[SCAN+rVV10] tetragonal SnPb3Se4 (P4/mmm), (1 1 0)-oriented surface, 15.1 Å film: surface electron affinity = 3.80 eV
[DFT-r2SCAN] Si5C (Cm): volume = 16.8 Å³/atom
[DFT-r2SCAN] MgTiAu4 (P4/mmm): shear modulus = 39.5 GPa, Young's modulus = 108 GPa, Poisson ratio = 0.36, density = 13.8 g/cm³, hydrostatic bulk modulus = 130 GPa, universal anisotropy index = 4.0
[DFT-r2SCAN] hexagonal WCoN2 (P63mc) (remark: not the ground state): density of states within about 0.2 eV of the Fermi level = 0.258 states/eV per atom, spin polarisation near the Fermi level = -46.16 %, largest spin moment on one atom = 2.225 μB
[DFT-HSE06] monoclinic Pb2TiO7Se2ClF (P21): electronic permittivity = 4.01, refractive index = 2.00, birefringence = 0.193, reflectance below the gap = 0.111, electronic polarisability = 27.0 Å³ per formula unit
[r2SCAN+rVV10] monoclinic PbTlCs2Br6 (P21/c): states at the Fermi level = 0.28 per eV per atom
[DFT-HSE06] beta-K2SO4-type barium orthosilicate: calculated band gap = 6.42 eV
[DFT-r2SCAN] orthorhombic Pd14NiCo (Amm2): site moments (Co) = 2.37 μB, site moments (Ni) = 1.22 μB
[DFT-r2SCAN] rhombohedral Al7Au3Y (R-3c): interband ε2 (0.5 eV) = 20, interband ε2 (0.75 eV) = 18, interband ε2 (1 eV) = 26, interband ε2 (1.25 eV) = 30, interband ε2 (1.5 eV) = 28, interband ε2 (2 eV) = 32
[r2SCAN+rVV10] monoclinic ThPbF6 (P2/c): mean Bader basin volume (Pb) = 21.1 Å³, mean Bader basin volume (Th) = 16.7 Å³, mean Bader basin volume (F) = 14.4 Å³
[DFT-r2SCAN] tetragonal AlCu4Zr5 (P4/mmm): nearest neighbours (Zr–Cu) = 2.78 Å, nearest neighbours (Zr–Al) = 2.97 Å
[DFT-r2SCAN] tetragonal SnZr2ScC (P4/mmm): interband ε2 (0.5 eV) = 20, interband ε2 (0.75 eV) = 21, interband ε2 (1 eV) = 20, interband ε2 (1.25 eV) = 18, interband ε2 (1.5 eV) = 18, interband ε2 (2 eV) = 20